Calculated properties

- orthorhombic AgCu<sub>7</sub> in Pmmm: r2SCAN meta-GGA magnetic moment 0.00 μB per formula unit
- Sr2CrSnO6 in Fm-3m: r2SCAN+rVV10 (remark: another spin order may be lower) magnetic moment 2.0 μB per formula unit
- tetragonal B<sub>4</sub>BeCr<sub>5</sub> in P4/m: r2SCAN meta-GGA magnetic moment 0.00 μB per formula unit
- tetragonal B<sub>2</sub>SiTi<sub>4</sub>V in I4/mcm: r2SCAN meta-GGA magnetic moment 0.00 μB per formula unit
- W2Fe3Si in P63/mmc: r2SCAN meta-GGA magnetic moment 7.35 μB per formula unit
- trigonal Pt<sub>9</sub>Sn<sub>2</sub>Tm in P-3m1: r2SCAN meta-GGA (remark: 4f moments left out) magnetic moment 0.00 μB per formula unit
- NaLiFeF5 in P-1: r2SCAN meta-GGA magnetic moment 0.00 μB per formula unit
- cubic AuLuNi<sub>4</sub> in F-43m: r2SCAN meta-GGA magnetic moment 1.29 μB per formula unit
- ZrCrMo4N6 in P3m1: DFT-LDA (remark: another spin order may be lower) magnetic moment 1.23 μB per formula unit
- cubic double perovskite Ba<sub>2</sub>GdO<sub>6</sub>Ru: r2SCAN meta-GGA magnetic moment 0.00 μB per formula unit
- La7Sc8ThO24 in Pm: r2SCAN meta-GGA magnetic moment 0.00 μB per formula unit
- hexagonal BY in P6<sub>3</sub>/mmc: DFT-LDA magnetic moment 0.00 μB per formula unit
- triclinic O<sub>4</sub>TiV<sub>2</sub> in P1: r2SCAN meta-GGA (remark: the magnetic order is undecided) magnetic moment 0.67 μB per formula unit
- tetragonal Ba<sub>2</sub>O<sub>5</sub>Ti<sub>2</sub> in P4/mmm: r2SCAN meta-GGA magnetic moment 0.00 μB per formula unit
- Sc2FeRu5B2 in P4/mbm: r2SCAN meta-GGA magnetic moment 0.00 μB per formula unit
- alpha-PbO2-type germania: r2SCAN meta-GGA magnetic moment 0.00 μB per formula unit
- hexagonal Mg<sub>2</sub>Sc<sub>2</sub>Te<sub>5</sub> in P6<sub>3</sub>/mmc: r2SCAN meta-GGA magnetic moment 0.00 μB per formula unit
- triclinic F<sub>4</sub>FeLi in P-1: r2SCAN meta-GGA magnetic moment 1.67 μB per formula unit
- C14 LuMg<sub>2</sub> in P6<sub>3</sub>/mmc: r2SCAN meta-GGA magnetic moment 0.00 μB per formula unit
- trigonal Ca<sub>4</sub>O<sub>9</sub>Ta<sub>2</sub> in P-3c1: r2SCAN meta-GGA magnetic moment 0.00 μB per formula unit
- tetragonal tantalum arsenide (TaAs) in I4<sub>1</sub>md: r2SCAN meta-GGA magnetic moment 0.00 μB per formula unit
- tetragonal IK<sub>2</sub>ORb in P4/mmm: r2SCAN meta-GGA magnetic moment 0.00 μB per formula unit
- RbMo3S3 in P63/m: r2SCAN+rVV10 magnetic moment 0.00 μB per formula unit
- orthorhombic Si<sub>2</sub>Tc<sub>4</sub>Y in Cmmm: r2SCAN+rVV10 magnetic moment 0.00 μB per formula unit
- Na4Ti5O12 in P-3: r2SCAN meta-GGA magnetic moment 0.00 μB per formula unit
- cubic CoMn in Pm-3m: HSE06 hybrid DFT magnetic moment 5.72 μB per formula unit
- Pr5Ge3O13 in P63/m: HSE06 hybrid DFT (remark: 4f moments left out) magnetic moment 0.00 μB per formula unit
- hexagonal Co<sub>7</sub>Sn<sub>4</sub> in P-6m2: GGA-PBEsol (remark: another spin order may be lower) magnetic moment 4.92 μB per formula unit
- monoclinic MgN<sub>6</sub>Ta<sub>2</sub>Ti<sub>2</sub> in C2: r2SCAN meta-GGA magnetic moment 0.00 μB per formula unit
- tetragonal O<sub>6</sub>Pb<sub>2</sub>Pt in P4<sub>2</sub>/mnm: r2SCAN meta-GGA magnetic moment 0.00 μB per formula unit
- monoclinic F<sub>4</sub>MoNa in P2<sub>1</sub>/c: r2SCAN+U magnetic moment 0.00 μB per formula unit
- hexagonal GaScZn in P6<sub>3</sub>/mmc: r2SCAN meta-GGA magnetic moment 0.00 μB per formula unit